Simulation summary

| Formula | Symmetry | Theory | Color coordinate L* | Colour parameter a* | CIE b* | C* |
|---|---|---|---|---|---|---|
| V2NiAu | P4/mmm | DFT (r2SCAN) | 80 | 1 | -1 | 1 |
| Cu3Si | Pm-3m | DFT (r2SCAN) | 90 | -2 | 20 | 20 |
| CaSc₄Ag₅ | P4/mmm, no. 123 | DFT (r2SCAN) | 69 | 7 | 2 | 7 |
| SrPt₃Zn₂ | P6/mmm, no. 191 | DFT (r2SCAN) | 80 | -2 | -3 | 4 |
| CrCoAs | P-62m, no. 189 | DFT (r2SCAN) | 76 | 2 | -1 | 2 |
| TiRh₅Ga₄ | P4/mmm, no. 123 | DFT (r2SCAN) | 75 | -2 | 2 | 3 |
| MgRu₃B₄ | Cmcm, no. 63 | DFT (r2SCAN) | 74 | 0.00 | -1 | 1 |
| LaScPd2 | R-3m | DFT (r2SCAN) | 76 | 5 | 9 | 10 |
| Pd₃Au₃Zn₂ | P-62m, no. 189 | DFT (r2SCAN) | 80 | 0.00 | 2 | 2 |
| Nb₂Rh₃In₂ | R-3m, no. 166 | DFT (r2SCAN) | 75 | 1 | -2 | 2 |
| Y₂Cu₂In | P4/mbm, no. 127 | DFT (r2SCAN) | 73 | 6 | 0.00 | 6 |
| CuGa₂Se₄ | I-42m, no. 121 | DFT (r2SCAN) | 47 | -1 | -11 | 11 |